Computed values

monoclinic RhIBr2 [No. 12]
functional: r²SCAN+rVV10
effective hole mass for density of states calculations: 1.6 m₀
300 K effective density of valence-band states N_V: 5.2e+19 cm⁻³
ΔE(VB1–VB2): 0.49 eV

monoclinic NaHgAlCl4 [No. 11]
functional: r²SCAN+rVV10
effective hole mass for density of states calculations: 7.3 m₀
300 K effective density of valence-band states N_V: 4.9e+20 cm⁻³
ΔE(VB1–VB2): 0.79 eV

monoclinic Tl2Ca(SeO3)2 [No. 12]
functional: r²SCAN+rVV10
effective hole mass for density of states calculations: 2.2 m₀
300 K effective density of valence-band states N_V: 8.5e+19 cm⁻³
ΔE(VB1–VB2): 0.32 eV

In2BrCl [Amm2]
functional: r²SCAN+rVV10
effective hole mass for density of states calculations: 0.68 m₀
300 K effective density of valence-band states N_V: 1.4e+19 cm⁻³
ΔE(VB1–VB2): 1.73 eV

monoclinic Sr(SH)Cl [No. 12]
functional: r²SCAN+rVV10
effective hole mass for density of states calculations: 8.4 m₀
300 K effective density of valence-band states N_V: 6.1e+20 cm⁻³
ΔE(VB1–VB2): 0.33 eV

YTeO3(NO3) [Cmce]
functional: r²SCAN+rVV10
effective hole mass for density of states calculations: 3.5 m₀
300 K effective density of valence-band states N_V: 1.7e+20 cm⁻³
ΔE(VB1–VB2): 0.04 eV

monoclinic VCl2F [No. 12]
functional: r²SCAN+U+rVV10
effective hole mass for density of states calculations: 10 m₀
300 K effective density of valence-band states N_V: 7.9e+20 cm⁻³
splitting between the top valence band and the next same-spin band: 0.01 eV